Calculated properties

According to r2SCAN+rVV10, ZnMnCr$_4$Te$_8$ (space group F$\bar{4}$3m, No. 216) has a rms displacement along one axis at 0 K (Zn) of 0.048 Å, a rms displacement along one axis at 0 K (Mn) of 0.048 Å, a rms displacement along one axis at 0 K (Cr) of 0.044 Å and a rms displacement along one axis at 0 K (Te) of 0.038 Å.